Calculated properties

Task: estimate the DFT (r2SCAN) result for PaTcPO (P4/nmm).
Answer: volume-normalised absorption cross-section of a small spherical particle in water over 400–700 nm 20 μm²/μm³ and volume-normalised absorption cross-section of a small spherical particle in water over 700–1350 nm 4.8 μm²/μm³

Task: estimate the r²SCAN+rVV10 result for Fddd TiSi2(010) on P-3m1 Ba5Nb4O15(0001) (remark: this method failed a lab check: work of separation).
Answer: interfacial work of separation 1.14 J/m²

Q: What does DFT-PBEsol give for a neutral Ga-on-P antisite (next to 4 Ga) in InGa2Al3P6 (P3m1) (48-atom cell, from the pure elements) (remark: doubtful)?
A: The E_f is 2.15 eV.

Q: What does DFT (r2SCAN) give for SrNi4B4 (No. 86)?
A: The mean net atomic charge of Sr from Bader analysis is 1.37 e, the mean net atomic charge of Ni from Bader analysis is -0.03 e and the mean net atomic charge of B from Bader analysis is -0.31 e.

Q: What does DFT (LDA) give for Cu6S5Se (No. 21)?
A: The density of states within about 0.4 eV of the Fermi energy is 0.750 states/eV per atom.

Task: estimate the DFT (r2SCAN) result for LaCdPTe (R-3m).
Answer: ΔH_f -1.05 eV/atom

Task: estimate the DFT (r2SCAN) result for Sc3Au2Si4 (No. 12).
Answer: ⟨d_NN⟩ (Au site, 3-fold coordination) 2.424 Å

Task: estimate the DFT (r2SCAN) result for Sc2MgPd (No. 123).
Answer: ε_2 at 3 eV excluding the intraband (Drude) term 6.8 and ε_2 at 5 eV excluding the intraband (Drude) term 11

Q: What does DFT (r2SCAN) give for BaGa3Al (No. 107)?
A: The ΔH_f is -0.45 eV/atom.

Task: estimate the DFT (r2SCAN) result for Nb2Mn21C6 (No. 225).
Answer: total magnetic moment per atom 0.45 Bohr magnetons per atom

Task: estimate the r²SCAN shifted to the HSE06 gap result for UH2Te (Pmmn).
Answer: static refractive index n(0) 3.66, high-frequency dielectric constant ε_∞ 13.4, refractive index at a wavelength of 589 nm 3.69, zero-frequency electronic birefringence Δn(0) 0.397, 589 nm birefringence 0.437 and photon energy hν at the 1 per micron onset of direct absorption 1.22 eV

Task: estimate the r²SCAN+rVV10 result for SrLa3Sb4 (No. 65).
Answer: shear elastic modulus 21 GPa and modulus of elasticity 55 GPa

Q: What does DFT (r2SCAN) give for Ag2MgGaF7 weberite?
A: The shear elastic modulus is 30.7 GPa, the modulus of elasticity is 82.1 GPa, the ν is 0.34, the crystal density is 5.19 g cm⁻³, the bulk modulus is 82.2 GPa and the universal elastic anisotropy index is 0.13.

Task: estimate the DFT (r2SCAN) result for Pa2NHSe2 (No. 72).
Answer: DOS(E_F) 0.29 per eV per atom

Task: estimate the band alignment (HSE06, as a correction to r²SCAN) result for the (110) surface plane of perovskite bismuth indate (No. 33) (remark: about 0.4 eV more on a face of like energy; a learned potential puts a cut that couldn't be used 0.13 J/m² lower).
Answer: minimum carrier injection barrier from GaAs at the lowest-energy surface in HSE06 0.83 eV

Task: estimate the r²SCAN+U shifted to the HSE06 gap result for Sr2MnNbO6 (C2/m).
Answer: high-frequency dielectric constant ε_∞ 4.53, refractive index at a wavelength of 589 nm 2.20, zero-frequency electronic birefringence Δn(0) 0.116, 589 nm birefringence 0.154 and photon energy hν at the 1 per micron onset of direct absorption 2.81 eV

Task: estimate the DFT (r2SCAN) result for NbS (niobium(II) sulfide) (No. 109).
Answer: electric field gradient V_zz at Nb 2.38 ×10²¹ V/m², Nb quadrupolar asymmetry parameter η_Q 0.39, absolute value of the nuclear quadrupole coupling constant of niobium 18.4 MHz, maximum niobium nuclear quadrupole resonance (NQR) frequency 3.03 MHz, electric field gradient V_zz at S 1.51 ×10²¹ V/m² and S quadrupolar asymmetry parameter η_Q 0.64

Task: estimate the DFT (r2SCAN) result for La2ScPt3Al4 (P-4m2).
Answer: Re ε_r at 633 nm wavelength -5.2 and absorptive part ε_2 of the complex permittivity for 633 nm light 16

Task: estimate the r²SCAN+SOC result for hole transport in Mg4P6N12Se (No. 217) (remark: The holes are so heavy that they may hop rather than move in bands, which the calculation assumes).
Answer: peak τ-scaled power factor σS²/τ at 300 K 17 ×10¹⁰ W/(m K² s), peak τ-scaled power factor σS²/τ at 600 K 20 ×10¹⁰ W/(m K² s) and peak τ-scaled power factor σS²/τ at 900 K 20 ×10¹⁰ W/(m K² s)

Task: estimate the r²SCAN+SOC result for TiVSe3 (No. 148).
Answer: Ti orbital magnetic moment (spin quantization axis along c) -0.002 μB, V orbital magnetic moment (spin quantization axis along c) -0.019 μB, orbital magnetic moment of titanium with spins along the a axis 0.001 μB and orbital magnetic moment of vanadium with spins along the a axis -0.018 μB

Task: estimate the DFT (r2SCAN) result for U2AsN2 (P-3m1).
Answer: average QTAIM atomic volume of U 17.9 Å^3, average QTAIM atomic volume of As 25.7 Å^3 and average QTAIM atomic volume of N 12.7 Å^3

Q: What does r²SCAN+U give for NiP2TeO8 (No. 2)?
A: The K/G is 0.95, the longitudinal sound velocity is 3.65 km/s, the shear sound velocity is 2.42 km/s, the v_m is 2.64 km/s, the characteristic Debye temperature Θ is 332 K and the minimum lattice thermal conductivity is 0.84 W m-1 K-1.

Q: What does r²SCAN+U give for LiMnCrO4 (Imma)?
A: The DOS effective mass m_d* of the conduction band is 3.4 m₀, the effective density of states in the conduction band at 300 K is 1.6e+20 cm^-3, the CB1–CB2 separation within the CBM spin channel is 0.00 eV, the effective mass of holes is 3.6 m₀, the density-of-states mass m_d* for holes is 7.1 m₀ and the N_v at 300 K is 4.7e+20 cm^-3.

Task: estimate the hybrid DFT (HSE06) result for Mg-site Sm in MgGa2O4 (magnesium gallium oxide) (No. 91) (remark: further charges may be stable; 4f levels left out).
Answer: E(+/0) - E_VBM 4.71 eV and E_CBM - E(+/0) 0.04 eV